NiPtAg2O4 (P2/m, no. 10), +3% [010] uniaxial strain, lateral dimensions fixed
functional: DSH
calculated Eg^dir: 2.323 eV

SbAs3Te6 (P2_1/m, no. 11)
functional: HSE
calculated smallest direct gap: 0.76 eV
calculated E_gap with SO coupling: 0.54 eV
calculated minimum direct band gap with spin-orbit coupling: 0.58 eV

CrSnS3 (R-3, no. 148)
functional: r2SCAN+rVV10 shifted to the HSE06 gap
static refractive index n(0): 3.11
high-frequency relative permittivity: 9.68
refractive index at 589 nm: 3.75
zero-frequency electronic birefringence Δn(0): 0.048
birefringence value (Δn) at λ = 589 nm: 0.188
direct absorption onset at α = 1 μm⁻¹: 1.54 eV

Ba6PtS5 (C2/m, no. 12), conduction electrons
functional: r2SCAN + spin-orbit coupling
Seebeck coefficient S at room temperature and doping concentration 1e+18 cm⁻³: -697 μV/K
Seebeck coefficient S at room temperature and doping concentration 1e+19 cm⁻³: -499 μV/K
Seebeck coefficient S at room temperature and doping concentration 1e+20 cm⁻³: -303 μV/K
Seebeck coefficient S at room temperature and doping concentration 1e+21 cm⁻³: -115 μV/K

RaPbCl4 (P4/mmm, no. 123)
functional: r2SCAN shifted to the HSE06 gap + spin-orbit coupling
direct absorption onset at α = 1 μm⁻¹: 4.25 eV
calculated E_onset − Eg: 0.48 eV
direct absorption onset at α = 10 μm⁻¹: 4.70 eV
absorption coefficient at 589 nm from direct transitions: 0.00 per μm
ideal solar cell efficiency for a 0.5 μm thick absorber with direct absorption only: 0.0 %

Pd6AuZn5 (Immm, no. 71)
functional: r²SCAN
mean Bader atomic volume of palladium: 16.4 Å3
mean Bader atomic volume of gold: 18.0 Å3
mean Bader atomic volume of zinc: 11.2 Å3

beta-YF3, Mg_Y
functional: HSE
remark: further charges may be stable
full width at half maximum of the emission band at room temperature for electron capture at charge 0: 1.09 eV

ZrTeS4 (P2/m, no. 10), free-standing 2D crystal, thickness 1 layer
functional: r2SCAN+D3(BJ)
cleaving energy: 0.31 J m-2